crystal, space group, system, method, position of the highest occupied 4f level (r2SCAN+U) [eV], r2SCAN+U energy of the lowest unoccupied 4f state [eV]
tetragonal ytterbium orthophosphate (YbPO₄), "I4₁/amd, #141", "U: 5, valence: 3", "r2SCAN+U, with Yb³⁺ and U = 5 eV", -2.9, 3.1
cubic Pr₃Ga₅O₁₂, "Ia3̄d, #230", "U: 5, valence: 3", "r2SCAN+U, with Pr³⁺ and U = 5 eV", -0.6, 5.3